formula; space group; functional; cell volume [Å³]; number of atoms in the cell
HfSiC2; P63mc; GGA-PBEsol; 103.8; 8
BaCaTe2; P4/mmm; SCAN; 155.6; 4